We ran vdW-DF on CsK2I3 [P-3m1] and found that its hole effective mass m_h* harmonically averaged over directions is 1.246 m0.
When BaAl₂ZrO₆ [P2₁/c] (at a pressure of 5 GPa) is calculated with DFT (r2SCAN), the hole effective mass m_h* harmonically averaged over directions is 1.497 m0.
We ran r²SCAN+rVV10 on Mo₃S₄Te₂ [Cm] and found that its hole effective mass m_h* harmonically averaged over directions is 0.965 m0, its Voigt–Reuss–Hill shear modulus is 33.78 GPa, its Hill-averaged Young's modulus is 82.65 GPa and its Voigt-Reuss-Hill Poisson ratio ν_VRH is 0.223.
We ran DFT (PBEsol) on Rb₂KAg₃Sb₂ [R-3m] ((10-10)-plane biaxial strain: +2%) (remark: doubtful) and found that its hole effective mass m_h* harmonically averaged over directions is 0.675 m0.
We ran DFT-LDA on Cd₂Zn₄S₂TeSe₃ [C2] and found that its hole effective mass m_h* harmonically averaged over directions is 0.188 m0.
When alpha-cristobalite silica [P4₁2₁2] is calculated with MVS, the hole effective mass m_h* harmonically averaged over directions is 1.814 m0.
We ran EV93 on CaClI [C2/m] (remark: doubtful) and found that its hole effective mass m_h* harmonically averaged over directions is 1.407 m0.
We ran DFT (PBEsol) on Sn₃Cd₃SSe₅ [P3m1] (in the Pb₃Cd₃SSe₅ lattice) and found that its hole effective mass m_h* harmonically averaged over directions is 0.826 m0.
We ran HLE17 on Cs2HgGeSe4 [I-4] and found that its hole effective mass m_h* harmonically averaged over directions is 1.677 m0.
We ran DFT (PBEsol) on HgPbTe2 [P63mc] and found that its hole effective mass m_h* harmonically averaged over directions is 0.436 m0.
We ran DFT (r2SCAN) on Pb₃GeS₄ [Amm2] (remark: doubtful) and found that its hole effective mass m_h* harmonically averaged over directions is 0.401 m0.
When Al₃BP₂As₂ [Pmm2] is calculated with DFT (PBEsol), the hole effective mass m_h* harmonically averaged over directions is 0.291 m0, the Voigt–Reuss–Hill shear modulus is 49.64 GPa, the Hill-averaged Young's modulus is 125.8 GPa, the Voigt-Reuss-Hill Poisson ratio ν_VRH is 0.267 and the Vickers hardness (empirical model) is 7.496 GPa.
We ran DFT (PBEsol) on Na2TlNbO4 [I-42m] and found that its hole effective mass m_h* harmonically averaged over directions is 1.957 m0.
When LaZnPS [R-3m] is calculated with BEEF-vdW (remark: doubtful: the gap is so narrow that the bands may be inverted), the hole effective mass m_h* harmonically averaged over directions is 0.680 m0.
When Sn₂Bi₂STe₄ [P-3m1] is calculated with rVV10 (remark: doubtful: the gap is so narrow that the bands may be inverted), the hole effective mass m_h* harmonically averaged over directions is 0.092 m0.
We ran DFT (PBEsol) on SnSeS [Pc] (2 + 2 superlattice) and found that its hole effective mass m_h* harmonically averaged over directions is 0.476 m0.
When SbF₄ [P1] is calculated with rev-vdW-DF2, the hole effective mass m_h* harmonically averaged over directions is 1.454 m0.
We ran r²SCAN+rVV10 on KHCl₂ [R-3m] (remark: doubtful) and found that its hole effective mass m_h* harmonically averaged over directions is 1.913 m0.
We ran MGGAC on Sn4SiS4Se6 [P3m1] and found that its hole effective mass m_h* harmonically averaged over directions is 0.651 m0.
We ran LDA+U on ordered CsSr₀.₅Ca₀.₅IBr₂ [I4/mmm] and found that its hole effective mass m_h* harmonically averaged over directions is 1.286 m0.
When BSeF [R3m] is calculated with r²SCAN+D3(BJ) (remark: doubtful), the hole effective mass m_h* harmonically averaged over directions is 0.325 m0.
We ran DFT (r2SCAN) on Ga₂Ge₂O₇ [C2/m] and found that its hole effective mass m_h* harmonically averaged over directions is 1.853 m0.
When TlSbF₆ (thallium hexafluoroantimonate) [R-3] is calculated with DFT (PBEsol), the hole effective mass m_h* harmonically averaged over directions is 3.173 m0, the Voigt–Reuss–Hill shear modulus is 7.99 GPa, the Hill-averaged Young's modulus is 20.64 GPa, the single-crystal elastic constant C11 is 29.94 GPa and the single-crystal elastic constant C12 is 10.64 GPa.
We ran DFT (r2SCAN) on WMo₂S₅Te [Cm] and found that its hole effective mass m_h* harmonically averaged over directions is 0.846 m0.